Within optB88-vdW, Cu2 Ni1 Pt1 (No. 160) is found to have a unit cell volume (hexagonal axes) of 154.5 Å³, a number of formula units Z of 3 and a volume per atom of 12.88 Å³. Ca1 O6 Pt2 Sr1 (No. 187) was studied in MACE-MPA-0 (machine-learned potential), where its unit cell volume equals 141.9 Å³ and its number of formula units Z equals 1.